First-principles data

- LaPdAuSn in P-3m1, no. 164: r2SCAN resistivity × MFP, worst axis 22.5 ×10⁻¹⁶ Ω m²
- PbV2O6 in C2/m, no. 12: r2SCAN+rVV10 phonon cutoff frequency 1020 cm^-1, highest LO phonon frequency at Γ 1020 cm^-1, average phonon wavenumber 376 cm^-1, Debye characteristic temperature from the first moment of the phonon spectrum 722 K, widest gap in the phonon density of states 41 cm^-1, ZPE 70.0 meV/atom
- olivine-type Ca2GeO4 (010) grown on orthorhombic CaTiO3 (010): r2SCAN+rVV10 with HSE06 band edges valence-band offset (Ca2GeO4 minus CaTiO3) 0.35 eV, conduction-band offset (Ca2GeO4 minus CaTiO3) 1.88 eV
- tetragonal EuVO4 in I4_1/amd, no. 141: r2SCAN+D4 ΔE_f -3.02 eV/atom
- HfPtO4 in Cmmm, no. 65, initial space group Cmmm: HSE06+D3 ρ 10.51 g/cc, average nearest-neighbor distance 2.004 angstrom, length of lattice vector a 6.563 angstrom, b 6.639 angstrom, cell length c 3.175 angstrom, shortest Pt–X distance (X any atom) 1.986 angstrom
- MgIn16Ge7Te32 (123) surface in I-4, no. 82: r2SCAN (remark: perhaps lowered by a distortion) specific surface energy 0.24 J/m^2
- BaMgCdCl6 in P-31c, no. 163: r2SCAN+rVV10 electron effective mass in the ab plane 0.54 m_0, electron mass parallel to the c-axis 0.67 m_0
- K4MnCl6 in Im-3m, no. 229: r2SCAN+U+rVV10 dE_g/dP 110 meV/GPa, calculated derivative of the band gap with respect to ln V -1.69 eV, calculated dE_g^dir/d ln V -2.15 eV, d ln M/d ln V 0.01, modulus of hydrostatic compression 15.5 GPa
- Sr5Pd2Sn in I4/mcm: r2SCAN magnetic moment 0.04 μB/atom
- IBr in P21/c, at 1 GPa: rVV10 softest optical mode frequency at q = 0 (negative if unstable) 23.35 cm^-1
- BiMgO2F in P4mm, no. 99, free holes: HSE06+SOC absolute Seebeck coefficient S(T = 300 K) at doping level N = 1e+18 cm⁻³ 713 μV K⁻¹, absolute Seebeck coefficient S(T = 300 K) at doping level N = 1e+19 cm⁻³ 515 μV K⁻¹, absolute Seebeck coefficient S(T = 300 K) at doping level N = 1e+20 cm⁻³ 318 μV K⁻¹, absolute Seebeck coefficient S(T = 300 K) at doping level N = 1e+21 cm⁻³ 135 μV K⁻¹
- Ca2LaSi6 in P6/mmm: r2SCAN resistivity × MFP, worst axis 27.5 ×10⁻¹⁶ Ω m²
- Zr2Ni4AlSb in P-3m1, no. 164: r2SCAN resistivity × MFP, worst axis 34.3 ×10⁻¹⁶ Ω m²
- CaRhAl5 in P4/mmm, no. 123: r2SCAN d_NN(Rh–Al) 2.53 angstrom, d_NN(Al–Al) 2.68 angstrom, d_NN(Ca–Al) 3.00 angstrom
- BaGa2Al2 in I4/mmm, no. 139: r2SCAN EFG V_zz (Ba) 2.25 ×10²¹ V/m², Ba-site field-gradient asymmetry parameter 0.00, absolute value of eQV_zz/h at the barium nucleus 12.8 MHz, highest ν_NQR(Ba) 6.41 MHz, EFG V_zz (Ga) -6.92 ×10²¹ V/m², Ga-site field-gradient asymmetry parameter 0.00
- K4SrCl6 in R-3c, no. 167: r2SCAN+rVV10 average electron effective mass 0.46 m_0
- AgNbF6 in P-31c: r2SCAN formation energy relative to the convex hull 6 meV/atom, E_coh per atom 4.68 eV/atom, ρ 4.03 g/cc
- Y5Ni2Sn in Fmmm, no. 69, V(Sn) (q = 0), supercell of 32 atoms: LDA electronic density of states near the Fermi level (within about 0.4 eV) 1.084 states/eV per atom
- Sc3In2AlN6 in P-3m1, no. 164: r2SCAN harmonic mean of the directional hole effective masses 0.653 m_0
- Hf2InN in P63/mmc: mBEEF electronic density of states near the Fermi level (within about 0.2 eV) 0.343 states/eV per atom
- Ag8AuIn2 in C2/m: r2SCAN reflectance at a wavelength of 450 nm 70 %, reflectance at a wavelength of 550 nm 80 %, reflectance at a wavelength of 633 nm 80 %, reflectance at a wavelength of 650 nm 81 %
- RhPdZnIn in F-43m, no. 216: r2SCAN unscreened Drude ħω_p 5.91 eV, lowest plasmon energy ħω_pl 12.39 eV, −ε′/ε″ (633 nm) 0.28, opaque-surface solar absorptance α_sol 40 %, T_lum (film thickness 10 nm) 37 %, average interband ε₂ between 800 and 2500 nm 18
- InGa2Br8 in C2/m, no. 12: r2SCAN+rVV10 formation energy relative to the convex hull 62 meV/atom, E_coh per atom 2.74 eV/atom, ρ 4.14 g/cc
- Ni2PtGe in Cmcm, no. 63: r2SCAN density of electronic states at ε_F 0.59 per eV per atom
- Y4GeTe2Se in P2/m: r2SCAN+rVV10 ΔE_f -1.67 eV/atom
- BeNiGe2O6 in C2/c, no. 15: r2SCAN+U 3d orbital population per Ni atom (occupied states) 8.2, mean energy of the filled nickel 3d states measured from the valence band edge -2.36 eV, 4s orbital population per Ge atom (occupied states) 0.5, mean energy of the filled germanium 4s states measured from the valence band edge -7.73 eV, 4p orbital population per Ge atom (occupied states) 1.0, mean energy of the filled germanium 4p states measured from the valence band edge -4.55 eV
- amorphous SiO2, Tl(Si): HSE06 (remark: this method missed its lab check; a learned potential made the glass; HSE06 spreads holes too much in silica) standard deviation of the vertical 0 → -1 trap level above the valence band edge, taken over sites 0.33 eV, standard deviation of the vertical -1 → 0 trap level above the valence band edge, taken over sites 0.07 eV, standard deviation of the vertical -2 → -1 trap level above the valence band edge, taken over sites 0.57 eV
- Sr2CaWO6 in P21/c, interstitial H: r2SCAN with HSE06 band edges (remark: further charges may be stable) zero-phonon energy for hole capture at a centre of charge 0 3.79 eV, relaxation energy for hole capture in charge state 0 0.99 eV, ⟨ħω⟩ (h⁺ capture, initial q = 0) 78 meV, lower bound on the Huang–Rhys factor S for hole capture in charge state 0 12.7, ΔE_b (classical, nonradiative hole capture, q = 0) 1.97 eV, peak emission energy E_em for hole capture at charge 0 (if radiative) 2.80 eV
- CrZrSnO6 in P4_2nm, no. 102, for T = 600 K: r2SCAN+U median phonon MFP for thermal transport 11 nm, κ-weighted median phonon speed 3.5 km/s, thermal-conductivity-weighted median phonon lifetime 2.6 ps
- La3InGe2 in Immm: r2SCAN EFG V_zz (In) -21.6 ×10²¹ V/m², In-site field-gradient asymmetry parameter 0.11, absolute value of eQV_zz/h at the indium nucleus 403 MHz, highest ν_NQR(In) 67.0 MHz, EFG V_zz (Ge) -5.64 ×10²¹ V/m², Ge-site field-gradient asymmetry parameter 0.98
- TiMoGaC in P-3m1, no. 164: r2SCAN calculated energy gap 0.00 eV
- InP, (Mg(In)–P(In)) defect complex: HSE06 net magnetic moment of the defect with charge +1 0 μ_B, net magnetic moment of the defect with charge 0 1 μ_B, net magnetic moment of the defect with charge -1 0 μ_B